Computed values

We ran r²SCAN on Fe$_2$Cd (Fd$\bar{3}$m) and found that its total magnetic moment is 5.3 μB per formula unit.
We ran r²SCAN on U$_2$RhGe$_2$ (C2/m) (remark: the magnetic order is undecided) and found that its total magnetic moment is 0.00 μB per formula unit.
We ran r2SCAN+U on Li$_6$Ni$_3$Fe$_5$CrO$_{15}$ (P$\bar{1}$) and found that its total magnetic moment is 32.00 μB per formula unit.
When NH$_4$HPI$_3$ (P$\bar{1}$) is calculated with r2SCAN+D4, the total magnetic moment is 0.00 μB per formula unit.